Simulation summary

Task: estimate the r2SCAN+rVV10 result for melt-quenched amorphous Zr0.74Si0.26O2 (remark: a learned potential made the glass).
Answer: harmonic specific heat at 500 K 0.606 kJ/(kg K) and harmonic specific heat at 600 K 0.631 kJ/(kg K)

Task: estimate the r2SCAN+rVV10 result for amorphous Zr83Hf17 oxide (remark: a learned potential made the glass).
Answer: harmonic specific heat at 500 K 0.486 kJ/(kg K) and harmonic specific heat at 600 K 0.502 kJ/(kg K)